Simulation summary

crystal & symmetry & case & method & remark & result & experimental value \\
\hline
Hf3Cu & P4/mmm & - & DFT-r2SCAN & - & energy above the ground-state hull 41 meV atom⁻¹; cohesive energy per atom 5.82 eV atom⁻¹; density of states at the Fermi energy 0.69 per eV per atom; band value of the electronic specific heat coefficient 6.48 mJ/(mol K²); theoretical density 12.79 g/cm^3; DFT+SOC formation energy -0.077 eV atom⁻¹ & - \\
amorphous Ta70La30 oxide & - & - & r²SCAN+rVV10 & a learned potential made the glass & S_vib at T = 300 K 2.61 k_B per atom; zero-point vibrational energy 67.2 meV atom⁻¹ & - \\
Co2Pd2Pt & Immm & - & DFT-r2SCAN & - & energy above the ground-state hull 38 meV atom⁻¹; cohesive energy per atom 4.71 eV atom⁻¹; density of states at the Fermi energy 0.67 per eV per atom; band value of the electronic specific heat coefficient 7.90 mJ/(mol K²); theoretical density 12.78 g/cm^3; DFT+SOC formation energy -0.038 eV atom⁻¹ & - \\
SrTiCu & I4/mmm & - & PET-OMat, harmonic, at constant volume, on a structure that the potential relaxed and DFT didn't & - & lattice specific heat Cv at 298 K (harmonic phonons, ML potential) 71.4 J/(mol K) & - \\
GaIrRuY₂ & Imm2 & - & DFT-r2SCAN & - & energy above the ground-state hull 0.0 meV atom⁻¹; cohesive energy per atom 5.63 eV atom⁻¹; density of states at the Fermi energy 0.52 per eV per atom; band value of the electronic specific heat coefficient 6.10 mJ/(mol K²); theoretical density 8.98 g/cm^3; DFT+SOC formation energy -0.728 eV atom⁻¹ & - \\
As₁₂Ho₅Ni₁₆Zr₃ & P-62m & - & DFT-r2SCAN & - & energy above the ground-state hull 0.0 meV atom⁻¹; density of states at the Fermi energy 0.49 per eV per atom; band value of the electronic specific heat coefficient 41.8 mJ/(mol K²); theoretical density 9.02 g/cm^3 & - \\
AlGaZn₃ & C2/m & - & DFT-r2SCAN & - & energy above the ground-state hull 113 meV atom⁻¹; cohesive energy per atom 2.06 eV atom⁻¹; density of states at the Fermi energy 0.27 per eV per atom; band value of the electronic specific heat coefficient 3.25 mJ/(mol K²); theoretical density 5.89 g/cm^3 & - \\
AcCs₃Te₆Th₂ & C2/m & - & r²SCAN+rVV10 & - & energy above the ground-state hull 32 meV atom⁻¹; cohesive energy per atom 4.33 eV atom⁻¹; density of states at the Fermi energy 0.58 per eV per atom; band value of the electronic specific heat coefficient 16.3 mJ/(mol K²); theoretical density 6.19 g/cm^3; DFT+SOC formation energy -1.502 eV atom⁻¹ & - \\
FePRe & - & (010)-oriented film, ca. 8 Å thick, outermost iron exchanged for cobalt & PBEsol+DMFT & - & Sommerfeld coefficient γ 9.603 mJ/(mol K²) & - \\
Al₄Ni₅Zn & P4/mmm & - & DFT-r2SCAN & - & energy above the ground-state hull 1 meV atom⁻¹; cohesive energy per atom 4.50 eV atom⁻¹; density of states at the Fermi energy 0.42 per eV per atom; band value of the electronic specific heat coefficient 10.0 mJ/(mol K²); theoretical density 6.62 g/cm^3 & - \\
CHf₂P & P6₃/mmc & - & DFT-r2SCAN & - & vibrational entropy at 50 K 7.2 J/(mol K); vibrational entropy at 100 K 27.6 J/(mol K); vibrational entropy at 200 K 67.2 J/(mol K); vibrational entropy at 298 K 98.4 J/(mol K); vibrational entropy at 600 K 161.6 J/(mol K); vibrational entropy at 1000 K 211.2 J/(mol K) & - \\
Ag₃SbSe₄ & Pmn2₁ & - & r²SCAN+rVV10 & - & CV at 50 K 103.2 J/(mol K); CV at 100 K 155.2 J/(mol K); CV at 200 K 185.6 J/(mol K); CV at 298 K 192.8 J/(mol K); CV at 600 K 197.6 J/(mol K); CV at 1000 K 199.2 J/(mol K) & - \\
ordered Hf₀.₇₅Ti₀.₂₅N & Pm-3m & - & DFT-r2SCAN & - & heat capacity at constant pressure (T = 300 K) 40.4 J/(mol K); specific heat c at T = 300 K 0.253 J g⁻¹ K⁻¹; electronic specific heat Cel 0.4 J/(mol K) & - \\
Al₃Sc₂Zn₃ & Pmmm & - & DFT-r2SCAN & - & energy above the ground-state hull 27 meV atom⁻¹; cohesive energy per atom 3.30 eV atom⁻¹; density of states at the Fermi energy 0.42 per eV per atom; band value of the electronic specific heat coefficient 7.92 mJ/(mol K²); theoretical density 4.57 g/cm^3 & - \\
Al₅TiV₄ & P4/mmm & - & DFT-r2SCAN & - & cohesive energy per atom 4.45 eV atom⁻¹; density of states at the Fermi energy 0.49 per eV per atom; band value of the electronic specific heat coefficient 11.6 mJ/(mol K²); theoretical density 4.35 g/cm^3 & - \\
Co₄CuNi & F-43m & - & PBEsol+DMFT & - & Sommerfeld coefficient γ 177.54 mJ/(mol K²) & - \\
CuTi₂V₃ & R-3m & - & PBEsol+DMFT & - & Sommerfeld coefficient γ 21.312 mJ/(mol K²) & - \\
AlY₂Zn₃ & Imm2 & - & DFT-r2SCAN & - & energy above the ground-state hull 77 meV atom⁻¹; cohesive energy per atom 3.12 eV atom⁻¹; density of states at the Fermi energy 0.71 per eV per atom; band value of the electronic specific heat coefficient 10.08 mJ/(mol K²); theoretical density 5.29 g/cm^3 & - \\
IrO₃ & P6₃22 & - & DFT-r2SCAN & - & energy above the ground-state hull 106 meV atom⁻¹; cohesive energy per atom 4.52 eV atom⁻¹; density of states at the Fermi energy 0.63 per eV per atom; band value of the electronic specific heat coefficient 5.92 mJ/(mol K²); theoretical density 9.54 g/cm^3; DFT+SOC formation energy -0.639 eV atom⁻¹ & - \\
H₂PSU₂ & P-3m1 & - & DFT-r2SCAN & - & energy above the ground-state hull 0.0 meV atom⁻¹; cohesive energy per atom 4.86 eV atom⁻¹; density of states at the Fermi energy 0.32 per eV per atom; band value of the electronic specific heat coefficient 4.56 mJ/(mol K²); theoretical density 9.42 g/cm^3; DFT+SOC formation energy -1.209 eV atom⁻¹ & - \\
In₇Rh₅ & I4mm & - & DFT-r2SCAN & - & energy above the ground-state hull 105 meV atom⁻¹; cohesive energy per atom 4.05 eV atom⁻¹; density of states at the Fermi energy 0.61 per eV per atom; band value of the electronic specific heat coefficient 17.3 mJ/(mol K²); theoretical density 9.27 g/cm^3 & - \\
FeSi-type AlPd & - & - & r²SCAN, harmonic, at constant volume & - & Cv (r2SCAN, harmonic, T = 298 K) 45.4 J/(mol K) & - \\
CO₃Sr & P2₁/m & - & DFT-r2SCAN & - & vibrational entropy at 50 K 8.5 J/(mol K); vibrational entropy at 100 K 31.5 J/(mol K); vibrational entropy at 200 K 72.5 J/(mol K); vibrational entropy at 298 K 102.5 J/(mol K); vibrational entropy at 600 K 167.5 J/(mol K); vibrational entropy at 1000 K 224.0 J/(mol K) & CO3Sr (SOL-A): standard entropy = 23.2 cal/(mol K) (298 K) \\
Cu₂STe₃V & Cm & - & PBEsol+DMFT & - & Sommerfeld coefficient γ 12.768 mJ/(mol K²) & - \\